orthorhombic Eu$_{5}$Pb$_{2}$P$_{6}$ in Pbam
functional: PBE+U
unit cell volume (Z = 2): 704.1 Å³

cubic HfSiO$_{4}$ in F$\bar{4}$3m
functional: PBEsol+U
cell volume: 552.6 Å³
number of atoms in the cell: 24
volume per atom: 23.03 Å³

B1 AgBr
functional: r2SCAN+D3(BJ)
conventional cell volume: 188.8 Å³
number of formula units Z: 4
volume per atom: 23.60 Å³

Co2Ge in P4/nmm
functional: r2SCAN+rVV10
unit cell volume: 72.65 Å³
number of atoms in the cell: 6

monoclinic Hg$_{2}$As$_{3}$I in C2/c
functional: PBE
conventional cell volume: 684.3 Å³
number of atoms in the cell: 24

ilmenite-type LiNbO$_{3}$ in R$\bar{3}$
functional: SevenNet-0 (machine-learned potential)
volume of the unit cell (hexagonal axes): 350.6 Å³
number of atoms in the cell: 30

hexagonal Sc$_{3}$PtGa$_{3}$Ge$_{2}$ in P$\bar{6}$2m
functional: r2SCAN
volume of the unit cell (9 atoms): 157.0 Å³

tetragonal Nb$_{5}$SiB$_{3}$ in I4/mcm
functional: PBE
cell volume V: 487.4 Å³
number of formula units Z: 4